{"formula": "ScRuCu2", "sg": "P4/mmm", "xc": "r2SCAN meta-GGA", "magnetic moment at the Ru site [μB]": 0.50}
{"formula": "Rb₃TiCl₆", "sg": "P1̄", "xc": "r²SCAN+U+rVV10 shifted to the HSE06 gap", "index of refraction at 41° to the b-axis for a wavelength of 589 nm": 1.67, "refractive index at 589 nm at 51° to the c axis": 1.68, "refractive index at 589 nm in a direction 28° from the a axis": 1.71}
{"formula": "GdScO3", "sg": "R-3", "case": "at 600 K", "xc": "r2SCAN meta-GGA", "lattice contribution to the thermal conductivity [W/m-K]": 3.4, "isotopically pure κ_ph [W/m-K]": 3.5, "lattice thermal conductivity at a grain size of 100 nm [W/m-K]": 2.5, "phononic thermal diffusivity [mm²/s]": 1.2, "C_V [MJ/(m³ K)]": 2.92, "heat-capacity-weighted anharmonic linewidth (% of frequency)": 4.6}
{"formula": "Zr2Ti4Cu3N3", "sg": "C2/c", "xc": "r2SCAN meta-GGA", "closest Ti–N contact distance [Å]": 2.04, "closest Zr–N contact distance [Å]": 2.31, "smallest copper–copper separation d_min [Å]": 2.62}
{"formula": "AgCuAl₂Te₂Se₂(111̄) surface", "sg": "C2", "xc": "r²SCAN+rVV10", "specific surface energy [J m⁻²]": 0.52}
{"formula": "H₃OBr", "sg": "R3m", "xc": "HSEsol", "m_e* [m_0]": 0.37}
{"formula": "PdPtSn", "sg": "P2₁/m", "xc": "r2SCAN meta-GGA", "theoretical band gap [eV]": 0.00}
{"formula": "Ba₂PdZrO₆", "sg": "Fm3̄m", "xc": "r2SCAN meta-GGA", "vibrational frequency with the highest IR intensity [cm⁻¹]": 514, "intensity of the strongest IR band [km/mol]": 8372, "sum of IR intensities [km/mol]": 14544, "highest infrared-active longitudinal optical mode frequency [cm⁻¹]": 698}
{"formula": "AgGa₂Al₆", "sg": "C2/c", "xc": "r2SCAN meta-GGA", "resistivity–mean free path product along the worst axis [×10⁻¹⁶ Ω m²]": 13.5}
{"formula": "KHoO₂", "sg": "R3̄m", "case": "holmium-site molybdenum", "xc": "the study of a defect in HSE06 (with r²SCAN's lattice and size correction)", "remark": "4f levels left out", "HSE06 donor charge transition level below the conduction band minimum [eV]": 2.49, "defect acceptor ionization energy E_A − E_V calculated with HSE06 [eV]": 5.33, "HSE06-calculated depth ΔE of the deepest defect level from the closer of E_c and E_v [eV]": 2.49}
{"formula": "PdBi", "sg": "P6₃/mmc", "xc": "PBEsol+SOC", "a-axis resistivity at 300 K [μΩ·cm]": 13, "ρ_c(300 K) [μΩ·cm]": 18}
{"formula": "LiCr₂F₆", "sg": "Pc", "xc": "r²SCAN+U", "magnetic ordering (Curie) temperature [K]": 36, "magnetic transition temperature from mean-field theory (MFT) [K]": 61, "Curie–Weiss temperature [K]": 59, "total magnon bandwidth W_mag [meV]": 18, "magnon stiffness constant D [meV Å²]": 15, "exchange stiffness [pJ/m]": 0.41}
{"formula": "In₅Ga₂", "sg": "P4/mbm", "xc": "r2SCAN meta-GGA", "CIELAB lightness": 97, "a*": 0.00, "color parameter b*": 0.00, "CIE 1976 a,b chroma": 0.00}
{"formula": "Ag₂HgSnSe₃S", "sg": "Cm", "xc": "r²SCAN+SOC", "remark": "The undoped crystal's own electrons and holes change the coefficient by 10 μV/K or more up to 10¹⁸ per cm³ at 300 K, up to 10¹⁹ at 600 K and up to 10²⁰ at 900 K, and the second set's often at heavier doping and lower temperature too. Those values, of which some even have their sign reversed, hang on the gap, and on giving electrons and holes the same relaxation time. r2SCAN usually makes a gap too narrow. HSE06 gives these bands a gap of 0.57 eV", "undoped σ/τ along the least conducting axis at 300 K [×10¹⁸ per Ω m s]": 0.081, "undoped σ/τ along the least conducting axis at 600 K [×10¹⁸ per Ω m s]": 0.71, "undoped σ/τ along the least conducting axis at 900 K [×10¹⁸ per Ω m s]": 1.9}
{"formula": "ZrMnGa₅", "sg": "P4/mmm", "xc": "r2SCAN meta-GGA", "mean Zr Bader volume [Å^3]": 15.0, "mean Mn Bader volume [Å^3]": 12.5, "mean Ga Bader volume [Å^3]": 17.8}
{"formula": "Cd₃MgS₃Te", "sg": "P3m1", "xc": "SCAN+rVV10", "remark": "doubtful: it includes the strain energy of another functional's geometry", "ΔH_f [eV per atom]": -0.88}
{"formula": "Sc6P5", "sg": "C2/m", "xc": "r2SCAN meta-GGA", "3d-projected electron count per Sc site in the occupied bands": 1.8, "mean energy of the filled scandium 3d states measured from the Fermi level [eV]": -2.55, "3p-projected electron count per P site in the occupied bands": 4.1, "mean energy of the filled phosphorus 3p states measured from the Fermi level [eV]": -3.07}
{"formula": "Ca3Ga2O6", "sg": "I4/mmm", "case": "(101) surface, 3.7 Å film", "xc": "DFT-LDA", "remark": "doubtful: it includes the strain energy of another functional's geometry", "specific surface energy [J m⁻²]": 1.09}
{"formula": "Ag3Cr(PO4)2", "sg": "C2/m", "xc": "HSE06 hybrid DFT", "theoretical direct band gap [eV]": 3.42}
{"formula": "Rh₂SbTe", "sg": "P6̄m2", "xc": "r2SCAN meta-GGA", "mean Rh Bader volume [Å^3]": 17.5, "mean Sb Bader volume [Å^3]": 20.6, "mean Te Bader volume [Å^3]": 22.7}
{"formula": "Ca2Pd3PtAs4", "sg": "P-4m2", "xc": "r2SCAN meta-GGA", "avg. Bader charge (Ca) [e]": 1.47, "avg. Bader charge (Pd) [e]": -0.42, "avg. Bader charge (Pt) [e]": -0.68, "avg. Bader charge (As) [e]": -0.25}
{"formula": "Nb₂PdSe₂S₄", "sg": "C2/m", "xc": "r²SCAN+rVV10", "interband imaginary permittivity ε″ at 3 eV": 12, "interband imaginary permittivity ε″ at 5 eV": 9.8}
{"formula": "Ba₄IrAg₂", "sg": "C2/m", "xc": "r2SCAN meta-GGA", "mean Ba Bader volume [Å^3]": 38.2, "mean Ir Bader volume [Å^3]": 43.2, "mean Ag Bader volume [Å^3]": 38.1}
{"formula": "MgIn₂Se₄", "sg": "I4̄", "xc": "r2SCAN meta-GGA", "theoretical E_g^dir [eV]": 1.885}
{"formula": "TaNbPtAu", "sg": "P4mm", "xc": "r2SCAN meta-GGA", "remark": "elastically unstable", "calculated density [g/cm³]": 16.1}
{"formula": "Zn₂SnSiAs₄", "sg": "I4̄", "case": "Sn 3d5/2 core level", "xc": "HSE06 hybrid DFT", "E_B referred to the valence-band maximum (VBM) [eV]": 482.66}
{"formula": "YMn₄Si₂", "sg": "Cmmm", "xc": "DFT-LDA", "density of states within about 0.4 eV of the Fermi energy [states/eV per atom]": 0.673}
{"formula": "CsAgHfTe₃", "sg": "P2₁/m", "case": "cesium-on-silver antisite defect, under the most favorable growth conditions for the defect", "xc": "r²SCAN+rVV10 with HSE06 band edges", "formation energy with the Fermi level at midgap [eV]": 2.79}
{"formula": "HgZn₂Se₃", "sg": "Cc", "xc": "GW (G0W0 from r²SCAN)", "theoretical direct band gap [eV]": 1.57, "QP renormalization factor Z_VBM": 0.76, "quasiparticle residue at the bottom of the conduction band": 0.79, "bandgap calculated with spin–orbit coupling (SOC) [eV]": 1.47, "theoretical direct band gap with SOC [eV]": 1.47}
{"formula": "Na₂PbS₂", "sg": "P3̄m1", "xc": "r2SCAN meta-GGA", "average volume per atom [Å3/atom]": 24.3}
{"formula": "Rh₂CuSn₄", "sg": "R3̄m", "xc": "r2SCAN meta-GGA", "bandgap calculated with spin–orbit coupling (SOC) [eV]": 0.00}
{"formula": "AuAgIn4", "sg": "P4/mmm", "xc": "DFT (PBEsol)", "remark": "without LO-TO splitting", "highest Γ-point phonon frequency [cm⁻¹]": 151}